formula, symmetry, method, result
orthorhombic B2Ir2La, #70, TM, cell volume 604.0 Å³; number of formula units Z 8
tetragonal PtRh4Ti5, #123, GGA-PBEsol, cell volume (Z = 1) 146.7 Å³; volume per atom 14.67 Å³
Sr2LaTaO6, P21/c, r²SCAN, conventional cell volume 301.2 Å³; number of formula units Z 2
orthorhombic Al2GaInN4, #25, PET-OMat-S (machine-learned potential), unit cell volume 96.94 Å³; number of formula units Z 1
tetragonal F6KMg2Rb, #123, GGA-PBEsol, conventional cell volume 130.7 Å³; number of atoms in the cell 10; volume per atom 13.07 Å³
trigonal Al4As3In2P3, #156, N12, unit cell volume 272.1 Å³; number of atoms in the cell 12
tetragonal Al3Cu3NbTa, #99, r²SCAN+rVV10+SOC, unit cell volume 116.2 Å³; number of formula units Z 1; volume per atom 14.52 Å³
monoclinic C2F2O6Pb3, #12, r²SCAN+rVV10, volume of the unit cell 355.4 Å³; number of atoms in the cell 26
rhombohedral As2Na3Rb3, #166, SevenNet-l3i5 (machine-learned potential), "volume of the unit cell (hexagonal axes, 24 atoms) 929.5 Å³"
tetragonal GeSi, #119, GFN1-xTB (tight binding), unit cell volume (4 atoms) 71.52 Å³; volume per atom 17.88 Å³
orthorhombic RuW3, #71, HSE, unit cell volume (8 atoms) 122.4 Å³
trigonal AlAs3Bi3In5, #156, r²SCAN+rVV10, unit cell volume (12 atoms) 381.5 Å³